DFT results

r2SCAN+U run on CaCrO2 (P4/mmm) finished: unit-cell volume = 48.48 Å³, number of atoms in the cell = 4, volume per atom = 12.12 Å³
MS0 run on AsBaO6V (P-31c) finished: unit-cell volume = 249.9 Å³, number of atoms in the cell = 18
PBEsol run on YScPd (Pnma) finished: unit-cell volume = 264.7 Å³, number of formula units Z = 4
r2SCAN run on Cr6P4U (Pmmn) finished: unit-cell volume = 309.8 Å³, number of atoms in the cell = 22, volume per atom = 14.08 Å³
PET-OMat-S (machine-learned potential) run on CuSb2Sr (P4/nmm) finished: unit-cell volume = 213.1 Å³, number of atoms in the cell = 8
r2SCAN+U run on Br7CrCu4 (F-43m) finished: unit-cell volume = 1317 Å³, number of atoms in the cell = 48
PET-OMat-S (machine-learned potential) run on Hf5N6Zr (P-3m1) finished: unit-cell volume (12 atoms) = 140.8 Å³
SCAN run on Ga3Mg (Pm-3m) finished: unit-cell volume (Z = 1) = 70.48 Å³
r2SCAN run on SrCu2Sn2 (I4/mmm) finished: unit-cell volume (10 atoms) = 224.6 Å³
r2SCAN run on Ge2S5Sr (C2) finished: unit-cell volume (Z = 2) = 393.4 Å³, volume per atom = 24.59 Å³
r2SCAN run on fluorite-type Al2Pt (Fm-3m) finished: unit-cell volume (Z = 4) = 205.8 Å³
MACE-MPA-0 (machine-learned potential) run on IrCoGa2 (P4/mmm) finished: unit-cell volume = 52.46 Å³, number of formula units Z = 1
HSE06 run on La6SbAs3Se2 (C2) finished: unit-cell volume (Z = 2) = 717.5 Å³
PBE run on AlAsGaN (P3m1) finished: unit-cell volume = 66.88 Å³, number of atoms in the cell = 4, volume per atom = 16.72 Å³
r2SCAN run on Sr2NBr (R-3m) finished: unit-cell volume (hexagonal axes, 12 atoms) = 294.4 Å³
r2SCAN run on SrGa2H2 (P-3m1) finished: unit-cell volume = 78.33 Å³, number of atoms in the cell = 5, volume per atom = 15.67 Å³